First-principles data

According to r2SCAN, Sc2SnN (R-3m) has an average Bader charge of Sc of 1.59 e, an average Bader charge of Sn of -1.13 e and an average Bader charge of N of -2.05 e. At the r²SCAN+rVV10 with HSE06 band edges level, BaWO4(101) (I41/a) with a HoTl(110) (Pm-3m) overlayer (remark: this method failed a lab check: a barrier's change between two metals on one substrate; 4f levels left out) shows a Schottky barrier height for electrons of 0.832 eV and a Schottky barrier height for holes of 5.38 eV. At the r²SCAN+rVV10 level, Bi4Te3 (R-3m) shows a 450 nm reflectance of 75 %, a 550 nm reflectance of 70 %, a 633 nm reflectance of 65 % and a 650 nm reflectance of 65 %. At the r2SCAN level, ScCo2Sb (Fm-3m) shows an imaginary part of the interband dielectric function at 0.5 eV of 7.6, an imaginary part of the interband dielectric function at 0.75 eV of 6.5, an imaginary part of the interband dielectric function at 1 eV of 4.8, an imaginary part of the interband dielectric function at 1.25 eV of 5.1, an imaginary part of the interband dielectric function at 1.5 eV of 9.0 and an imaginary part of the interband dielectric function at 2 eV of 23. According to PET-OMAD-S (machine-learned potential), NbSiC2 (R3m, no. 160) has a G_Hill of 77.50 GPa, a VRH-averaged elastic modulus E of 205.5 GPa, a single-crystal elastic constant C11 of 330.4 GPa, a single-crystal elastic constant C12 of 103.3 GPa, a single-crystal elastic constant C13 of 133.6 GPa and a single-crystal elastic constant C33 of 373.5 GPa. At the r2SCAN level, Zr2Nb4In3C3 (C2/c, no. 15) shows a number of electrons in occupied 4d states per Zr atom of 3.0, a Zr 4d-band center vs. EF (occupied states) of -2.86 eV, a number of electrons in occupied 4d states per Nb atom of 4.1, a Nb 4d-band center vs. EF (occupied states) of -3.03 eV, a number of electrons in occupied 5s states per In atom of 1.1 and an In 5s-band center vs. EF (occupied states) of -5.86 eV. According to DD-RSH-CAM, a S-on-O substitution in α-quartz germanium dioxide (remark: further charges may be stable) has an E(+1/+4) - E_VBM of 3.14 eV, an E_CBM - E(+1/+4) of 5.42 eV, an E(0/+1) - E_VBM of 3.20 eV and a donor ionization energy (0/+1) of 5.36 eV. At the r2SCAN level, Nb4AuGaC2 (P-6m2, no. 187) shows a DOS within ~0.2 eV of EF of 0.369 states/eV per atom. According to r²SCAN+rVV10, RhIrBr6 (C2, no. 5) has an energy above the convex hull of 0.0 meV/atom, an E_coh of 3.26 eV atom⁻¹, a D_calc of 6.18 g/cm3 and a ΔHf (incl. SOC) of -0.473 eV atom⁻¹. According to r2SCAN, Ba7PdAg4 (Cm) has a shear modulus G of 7.3 GPa, a modulus of elasticity of 19.2 GPa, a Poisson's ratio ν of 0.32, a D_calc of 4.91 g/cm3, a B of 18.2 GPa and a universal anisotropy index A^U of 0.70. According to r2SCAN, LaBS3 (Pna21, no. 33) has a largest component of the Pockels tensor of 4.66 pm/V, a max. electro-optic FOM (n³r) of 70.1 pm/V and a maximum n³r/ε with ε along the applied field of 4.33 pm/V. According to HSE06, Pb5Cu2Se6 (P4mm) has a calculated Eg^dir of 0.74 eV, a D_calc of 7.66 g/cm3 and an energy above the convex hull of competing phases of 34 meV/atom. According to r²SCAN+U, BiMg2MnO6 (Cmcm, no. 63) has an energy above the convex hull of 135 meV/atom, a D_calc of 5.20 g/cm3 and a ΔHf (incl. SOC) of -2.001 eV atom⁻¹. At the r2SCAN level, MgAg5 (Cmmm) shows a calculated bandgap energy of 0.00 eV. According to r²SCAN+rVV10, amorphous B45Si32Zr23 oxynitride with 20% N (remark: a learned potential made the glass) has a longitudinal acoustic velocity of 5.64 km s⁻¹ and a transverse speed of sound of 3.07 km s⁻¹. At the r²SCAN+rVV10 level, FeCo(110) (Pm-3m) on a BaGeF6(01-12) (R-3m) substrate shows a shortest interatomic distance across the interface of 2.07 Å and an interface dipole (ID) of 1.02 eV.